oxide argyrodite Li6O(PO4)Br | r²SCAN (remark: signs depend on the cell's orientation) | linear EO (Pockels) coefficient r41 1.62 pm/V
In2Se2S (space group I41md, no. 109) | r2SCAN and r2SCAN+rVV10 (remark: signs depend on the cell's orientation) | linear EO (Pockels) coefficient r33 -2.53 pm/V | linear EO (Pockels) coefficient r13 0.81 pm/V | linear EO (Pockels) coefficient r51 -0.20 pm/V
Se2S (space group P21, no. 4) | r2SCAN and r2SCAN+rVV10 (remark: signs depend on the cell's orientation) | linear EO (Pockels) coefficient r22 7.11 pm/V | linear EO (Pockels) coefficient r63 4.41 pm/V | linear EO (Pockels) coefficient r41 1.98 pm/V | linear EO (Pockels) coefficient r52 1.63 pm/V | linear EO (Pockels) coefficient r43 0.92 pm/V | linear EO (Pockels) coefficient r61 0.78 pm/V
Ag2GaBO4 (space group I-4, no. 82) | r²SCAN (remark: signs depend on the cell's orientation) | linear EO (Pockels) coefficient r63 3.99 pm/V | linear EO (Pockels) coefficient r41 3.13 pm/V | linear EO (Pockels) coefficient r13 1.40 pm/V | linear EO (Pockels) coefficient r51 0.99 pm/V
NaNbS6 (space group Cc) | r²SCAN (remark: signs depend on the cell's orientation) | linear EO (Pockels) coefficient r33 0.27 pm/V | linear EO (Pockels) coefficient r21 0.16 pm/V | linear EO (Pockels) coefficient r13 -0.10 pm/V | linear EO (Pockels) coefficient r51 0.04 pm/V
Rb2Se3 (space group Cmc21) | r2SCAN and r2SCAN+rVV10 (remark: signs depend on the cell's orientation) | linear EO (Pockels) coefficient r33 33.3 pm/V | linear EO (Pockels) coefficient r51 26.6 pm/V | linear EO (Pockels) coefficient r13 21.6 pm/V | linear EO (Pockels) coefficient r42 2.46 pm/V | linear EO (Pockels) coefficient r23 2.33 pm/V
La3AlS6 (space group Cmc21, no. 36) | r2SCAN and r2SCAN+rVV10 (remark: signs depend on the cell's orientation) | linear EO (Pockels) coefficient r33 1.49 pm/V | linear EO (Pockels) coefficient r23 -1.15 pm/V | linear EO (Pockels) coefficient r13 -1.14 pm/V | linear EO (Pockels) coefficient r51 -1.05 pm/V | linear EO (Pockels) coefficient r42 -0.72 pm/V
CaAl2As2O7 (space group R32, no. 155) | r²SCAN (remark: signs depend on the cell's orientation) | linear EO (Pockels) coefficient r11 -0.93 pm/V | linear EO (Pockels) coefficient r41 -0.13 pm/V
CaIn2SnO6 (space group R3) | r²SCAN (remark: signs depend on the cell's orientation) | linear EO (Pockels) coefficient r33 -0.63 pm/V | linear EO (Pockels) coefficient r13 -0.44 pm/V | linear EO (Pockels) coefficient r11 -0.41 pm/V | linear EO (Pockels) coefficient r51 0.28 pm/V | linear EO (Pockels) coefficient r41 0.02 pm/V | linear EO (Pockels) coefficient r22 -0.01 pm/V
Cd4Be3Si3O12Te (space group P-43n, no. 218) | r²SCAN (remark: signs depend on the cell's orientation) | linear EO (Pockels) coefficient r41 1.77 pm/V
SrMg3(CO3)4 (space group R32) | r²SCAN (remark: signs depend on the cell's orientation) | linear EO (Pockels) coefficient r11 -1.19 pm/V | linear EO (Pockels) coefficient r41 1.03 pm/V
LaBiV2O8 (space group I-4m2) | r²SCAN (remark: signs depend on the cell's orientation) | linear EO (Pockels) coefficient r13 15.8 pm/V | linear EO (Pockels) coefficient r51 3.73 pm/V